DFT results

Q: What does r2SCAN give for Al2F12Li3Na3 (#230)?
A: The conduction-band density-of-states effective mass is 0.61 m_e, the CB effective density of states at 300 K is 1.2e+19 cm⁻³, the energy separation to the next conduction band is 1.84 eV, the hole effective mass m_p* is 27 m_e, the density of states effective mass of holes is 22 m_e and the N_v at 300 K is 2.6e+21 cm⁻³.

Q: What does r2SCAN with HSE06 band edges give for a film of Pb on CdSe (0001) (remark: this method failed a lab check: a barrier's change between two contacts on one III–V crystal; this method failed a lab check: a barrier's change between two nitrides or other such compounds on Si or Ge)?
A: The Φ_Bn is -0.248 eV and the Φ_Bp is 1.66 eV.

Task: estimate the r2SCAN result for the (110) Ba3LaO4 surface (#31) (t_film = 11.5 Å).
Answer: work function 2.23 eV

Q: What does HSE12 give for Ag2PSbSr2 (#187)?
A: The average volume per atom is 26.1 Å3/atom.

Q: What does r2SCAN give for HoLiO2 (#14) (300 K)?
A: The intragrain lattice thermal conductivity along a for a grain size of 100 nm is 4.4 W/m·K, the b-axis κ_ph within one 100 nm crystallite is 4.3 W/m·K and the lattice thermal conductivity along the c axis within a single 100 nm grain is 3.9 W/m·K.

Task: estimate the HSE06+D3 result for C22F14 (#12).
Answer: lowest zone-center optical phonon frequency (negative if imaginary) 20.02 1/cm

Q: What does r2SCAN give for Y4RhIr2 (R-3m)?
A: The formation energy is -0.87 eV/atom.

Task: estimate the PET-OMat-S (machine-learned potential) result for Fe3NbTa2 (#123).
Answer: bulk elastic modulus 199 GPa